[r²SCAN] La3AgIn2 (P-3m1, #164): ρλ along the worst axis = 41.7 ×10⁻¹⁶ Ω m², spin polarisation of the current = -5 %
[r2SCAN+U] KW6O14(PO4)2 (Pm): number of electrons in occupied 3p states per K atom = 6.0, band center ε_3p − EF of occupied K states = -14.13 eV, number of electrons in occupied 5d states per W atom = 3.1, band center ε_5d − EF of occupied W states = -6.60 eV, number of electrons in occupied 3p states per P atom = 1.0, band center ε_3p − EF of occupied P states = -8.25 eV
[r2SCAN+rVV10] C44H32 (P-1, #2): number of electrons in occupied 2p states per C atom = 3.1, normalized first moment of the occupied C 2p projected density of states about the VBM = -6.07 eV, number of electrons in occupied 1s states per H atom = 0.7, normalized first moment of the occupied H 1s projected density of states about the VBM = -5.89 eV
[r2SCAN+U] LuPu2O6 (Immm, #71): number of electrons in occupied 5d states per Lu atom = 1.1, band center ε_5d − EF of occupied Lu states = -3.72 eV, number of electrons in occupied 4f states per Lu atom = 14, band center ε_4f − EF of occupied Lu states = -2.76 eV, number of electrons in occupied 6d states per Pu atom = 1.4, band center ε_6d − EF of occupied Pu states = -4.23 eV